DFT results

When PuMnRuSi2 (I-4m2) is calculated with DFT-r2SCAN, the Fermi-level density of states g(E_F) in the presence of SOC is 1.06 per eV per atom.

We ran DFT-r2SCAN on Y3Rh2IrIn3 (P-62m) and found that its Fermi-level density of states g(E_F) in the presence of SOC is 0.61 per eV per atom.

We ran r²SCAN+rVV10 on La6Ge2SbSe3 (C2/m, No. 12) and found that its Fermi-level density of states g(E_F) in the presence of SOC is 0.22 per eV per atom.

We ran r²SCAN+U on TaTi2Sr3O9 (P-3m1, No. 164) and found that its Fermi-level density of states g(E_F) in the presence of SOC is 0.16 per eV per atom.